DFT results

With r²SCAN, we obtain for TiTa4Mo (No. 12) an energy above the convex hull of 44 meV/atom, a cohesive energy of the solid of 7.06 eV/atom, a density of states at the Fermi level of 1.19 per eV per atom, a γ_band of 16.80 mJ/(mol K²), a density of 13.79 g cm⁻³ and a formation energy per atom including spin-orbit coupling of -0.049 eV/atom.
Calculations on Zr3CoRh2 (Cmmm) with r²SCAN yield an energy above the convex hull of 42 meV/atom, a cohesive energy of the solid of 6.09 eV/atom, a density of states at the Fermi level of 0.64 per eV per atom, a γ_band of 9.00 mJ/(mol K²) and a density of 8.60 g cm⁻³.